First-principles data

[r2SCAN] CaCuP2 [#63]: hyperbolic spectral bandwidth Δ(ħω) = 1.47 eV, average interband contribution to Im(ε) in the 800–2500 nm range = 8.9
[r2SCAN] Nb2CoPd [#123]: hyperbolic spectral bandwidth Δ(ħω) = 0.00 eV, average interband contribution to Im(ε) in the 800–2500 nm range = 46
[r2SCAN] La2Zn3Al5 [P-4m2]: hyperbolic spectral bandwidth Δ(ħω) = 0.00 eV, average interband contribution to Im(ε) in the 800–2500 nm range = 53
[r²SCAN+rVV10] Sn4BiSbTe2 [#10]: hyperbolic spectral bandwidth Δ(ħω) = 0.00 eV, average interband contribution to Im(ε) in the 800–2500 nm range = 41
[r2SCAN] Sc5CSe5 [#12]: hyperbolic spectral bandwidth Δ(ħω) = 0.04 eV, average interband contribution to Im(ε) in the 800–2500 nm range = 1.3
[r2SCAN] Y2Pd3AgGa4 [#115]: hyperbolic spectral bandwidth Δ(ħω) = 0.00 eV, average interband contribution to Im(ε) in the 800–2500 nm range = 41
[r2SCAN] SrPdPt2Ga2 [P-3m1]: hyperbolic spectral bandwidth Δ(ħω) = 0.00 eV, average interband contribution to Im(ε) in the 800–2500 nm range = 27
[r2SCAN] La2ZnGa [P4/mmm]: hyperbolic spectral bandwidth Δ(ħω) = 0.00 eV, average interband contribution to Im(ε) in the 800–2500 nm range = 38
[r²SCAN+rVV10] Y5SbSe4 [#71]: hyperbolic spectral bandwidth Δ(ħω) = 0.00 eV, average interband contribution to Im(ε) in the 800–2500 nm range = 5.9
[r2SCAN] Mg3AgIn4 [#12]: hyperbolic spectral bandwidth Δ(ħω) = 0.00 eV, average interband contribution to Im(ε) in the 800–2500 nm range = 65
[r2SCAN] Y2SnN [#194]: hyperbolic spectral bandwidth Δ(ħω) = 0.00 eV, average interband contribution to Im(ε) in the 800–2500 nm range = 26
[r2SCAN] Mg5In2Sn [#139]: hyperbolic spectral bandwidth Δ(ħω) = 0.00 eV, average interband contribution to Im(ε) in the 800–2500 nm range = 45